With PBEsol, we obtain for cubic GeS [#225] a cell volume V of 151.8 Å³, a number of atoms in the cell of 8 and a volume per atom of 18.98 Å³.

With LDA, we obtain for SnPbSeTe [R3m] a unit cell volume (hexagonal axes, Z = 3) of 344.8 Å³.

With r2SCAN, we obtain for Pd3AuBi6Sb2 [#148] a unit cell volume (hexagonal axes, Z = 3) of 927.6 Å³.

With r2SCAN, we obtain for ScHfC2 [#166] a unit cell volume (hexagonal axes, Z = 3) of 151.6 Å³ and a volume per atom of 12.63 Å³.

Calculations on La4Ni3O10 [#139] with r2SCAN yield a volume of the unit cell (Z = 2) of 409.7 Å³.

With PET-OMat-S (machine-learned potential), we obtain for Y8Ge3Se5 [#166] a unit-cell volume (hexagonal axes) of 1193 Å³ and a number of atoms in the cell of 48.

Calculations on HfZr2TiN4 [#187] with HSEsol yield a unit cell volume of 87.78 Å³ and a number of atoms in the cell of 8.

With r2SCAN+U+rVV10, we obtain for RbBa2CrBr8 [#10] a unit cell volume (Z = 1) of 419.9 Å³.

With r2SCAN, we obtain for Ho2GaSi [#11] a volume of the conventional unit cell (8 atoms) of 177.5 Å³.

With r2SCAN, we obtain for Hg3MgS4 [Amm2] a cell volume of 403.4 Å³ and a number of formula units Z of 2.

Calculations on TaNb2N3 [#123] with r2SCAN yield a unit cell volume (Z = 1) of 76.27 Å³ and a volume per atom of 12.71 Å³.

With r2SCAN, we obtain for Cu3Au4 [I4/mmm] a unit cell volume of 209.6 Å³ and a number of formula units Z of 2.

With r2SCAN, we obtain for Lu3Th [#194] a unit cell volume (Z = 2) of 242.1 Å³.

With revPBE+D3, we obtain for RbAg2SbS4 [P3221] a conventional cell volume of 618.2 Å³, a number of formula units Z of 3 and a volume per atom of 25.76 Å³.

With MACE-MPA-0 (machine-learned potential), we obtain for LaAuZn2 [#63] a unit cell volume of 340.5 Å³ and a number of atoms in the cell of 16.

With GFN1-xTB (tight binding), we obtain for hexagonal diamond Si a unit cell volume of 88.11 Å³ and a number of atoms in the cell of 4.

Calculations on TiBiFe2O6 [#146] with PET-OMat-S (machine-learned potential) yield a unit cell volume (hexagonal axes) of 364.6 Å³, a number of formula units Z of 3 and a volume per atom of 12.15 Å³.

With r2SCAN+rVV10, we obtain for Ge2Te3 [#9] a cell volume V of 647.0 Å³, a number of formula units Z of 4 and a volume per atom of 32.35 Å³.

With r2SCAN, we obtain for CaAgZn10 [#47] a unit-cell volume of 196.4 Å³ and a number of formula units Z of 1.

Calculations on Ti8OsCu2Te [#2] with HSE06+D3 yield a cell volume (Z = 2) of 362.6 Å³.

With r2SCAN, we obtain for Sr3PtO6 [#148] a volume of the conventional unit cell (hexagonal axes, Z = 6) of 958.8 Å³.

With PBEsol, we obtain for Sc10CoNi [P-1] a volume of the unit cell (12 atoms) of 248.5 Å³.

With r2SCAN+rVV10, we obtain for Cd6As [#123] a conventional cell volume (Z = 1) of 155.5 Å³.

Calculations on Si13C [I-4m2] with LDA yield a cell volume (28 atoms) of 503.3 Å³ and a volume per atom of 17.97 Å³.